[r²SCAN+rVV10] mercury palladium chloride (HgPdCl6) in R-3: net moment = 0.0 μB/atom
[DFT (r2SCAN)] Ba8(O2)9 in Immm: net moment = 0.0 μB/atom
[r²SCAN+rVV10] KPbLaCl6 in P-6: net moment = 0.0 μB/atom
[r²SCAN+rVV10] CsPS3 in Cc: net moment = 0.0 μB/atom